First-principles data

tetragonal In1 Mg2 Rh5 Si2 in No. 127
functional: DFT (r2SCAN)
real part of the dielectric function at 633 nm: -3.8
imaginary part of the dielectric function at 633 nm: 17

LaZn2Si2 in I4/mmm
functional: DFT (r2SCAN)
real part of the dielectric function at 633 nm: -2.9
imaginary part of the dielectric function at 633 nm: 21

Hf10Ga3Sb3 in P-62m
functional: DFT (r2SCAN)
real part of the dielectric function at 633 nm: 3.6
imaginary part of the dielectric function at 633 nm: 22

orthorhombic Mg5 Sn2 Sr1 in No. 71
functional: DFT (r2SCAN)
real part of the dielectric function at 633 nm: 5.8
imaginary part of the dielectric function at 633 nm: 29

tetragonal Mn2 Si2 Sr1 in No. 139
functional: DFT (r2SCAN)
real part of the dielectric function at 633 nm: 15
imaginary part of the dielectric function at 633 nm: 19

hexagonal La2 Pt1 Te1 in No. 194
functional: r²SCAN+rVV10
real part of the dielectric function at 633 nm: 2.8
imaginary part of the dielectric function at 633 nm: 8.0

trigonal Hf6 N2 O1 in No. 162
functional: DFT (r2SCAN)
real part of the dielectric function at 633 nm: 7.9
imaginary part of the dielectric function at 633 nm: 13

tetragonal Cr4 Sc1 Zr1 in No. 119
functional: DFT (r2SCAN)
real part of the dielectric function at 633 nm: 3.4
imaginary part of the dielectric function at 633 nm: 23

cubic Fe1 Hf1 Mn1 Zr1 in No. 216
functional: DFT (r2SCAN)
real part of the dielectric function at 633 nm: 0.88
imaginary part of the dielectric function at 633 nm: 10

monoclinic Cu3 Ir2 Zn4 in No. 12
functional: DFT (r2SCAN)
real part of the dielectric function at 633 nm: -9.8
imaginary part of the dielectric function at 633 nm: 19

tetragonal Au2 La3 Zn1 in No. 123
functional: DFT (r2SCAN)
real part of the dielectric function at 633 nm: -6.3
imaginary part of the dielectric function at 633 nm: 18

orthorhombic Al1 Au1 in No. 62
functional: DFT (r2SCAN)
real part of the dielectric function at 633 nm: -9.6
imaginary part of the dielectric function at 633 nm: 24